1. CoNb2S6 (P-1, #2): r2SCAN+rVV10 heat of formation -0.92 eV/atom
2. orthorhombic Sr2Sn(001)/tetragonal Ba2TiSi2O8(100) stack: r2SCAN+rVV10 work of separation 1.74 J/m^2, shortest interfacial contact distance 2.30 Å, interface dipole -0.06 eV
3. 3R-molybdenum sulfide selenide: r2SCAN+rVV10 and r2SCAN position of the strongest Raman peak 296 cm-1, area percentage of the strongest Raman peak 67, scattering efficiency of the most intense Raman band 3700 ×10⁻⁹ per cm per sr, Raman efficiency summed over all modes 5500 ×10⁻⁹ per cm per sr, average electronic permittivity ε_el 12.62
4. LaY3Al4O12 (R32): r2SCAN meta-GGA (remark: has imaginary modes; without LO-TO splitting) maximum zone-center phonon frequency (no LO-TO splitting) 773 cm-1